Task: estimate the DFT-r2SCAN result for Cu2AlGaSSe3 [P1].
Answer: formation energy from the elements -0.7 eV per atom

Q: What does DFT-r2SCAN give for TlScS$_{2}$ (thallium scandium sulfide) [P6$_{3}$/mmc] (at 300 K)?
A: The Λ$_{median}$ of heat-carrying phonons is 5.1 nm, the v$_{median}$ of heat-carrying phonons is 2.5 km s⁻¹ and the median phonon scattering time for heat-carrying modes is 1.9 ps.

Q: What does LDA+U give for CuS$_{2}$C$_{2}$O$_{6}$F$_{6}$ [P$\bar{1}$] (-1% uniaxial strain along [010])?
A: The largest on-site spin moment is 0.713 Bohr magnetons.

Q: What does DFT-HSE06 give for a carbon dopant on an oxygen site (CO) in K$_{6}$Si$_{2}$O$_{7}$ [P2$_{1}$/c] (site 2a at 0 0 0)?
A: The transition level ε(1−/2−) measured from the VBM is 4.96 eV and the transition level ε(1−/2−) measured down from the CBM is 0.29 eV.